Simulation summary

HSE06 gives Nb1 Po4 Rb3 in I-43m a calculated least direct gap of 1.45 eV, a calculated band gap with spin-orbit coupling of 0.93 eV and a calculated least direct gap with spin-orbit coupling of 0.93 eV.